Calculated properties

crystal & symmetry & case & method & result \\
\hline
TiN (titanium(III) nitride) & - & under biaxial strain of +2.4% in the (111) plane, other dimensions fixed & r2SCAN & in-plane ρ$_0$ × λ (⊥ c) 6.339 10⁻¹⁶ Ω m²; c-axis resistivity scaling figure of merit (ρ$_{0λ}$) 6.033 10⁻¹⁶ Ω m²; elastic strain energy 22.99 meV per atom; average in-plane normal stress (+ tensile, − compressive) 15.39 GPa \\
Sr$_2$NiSn$_6$ & P$\bar{3}$m1 & - & r2SCAN & modulus of rigidity (G) 21.5 GPa; E 55.0 GPa; Poisson coefficient 0.28; density ρ 6.60 g/cm³; bulk modulus B 41.3 GPa; universal elastic anisotropy index 0.16 \\